crystal	symmetry	functional	result
GaAlBN3	P3m1	r²SCAN	volume of the conventional unit cell 55.70 Å³; number of atoms in the cell 6
Nd4Zr3TiO14	R-3m	r²SCAN	unit cell volume (hexagonal axes) 897.6 Å³; number of formula units Z 3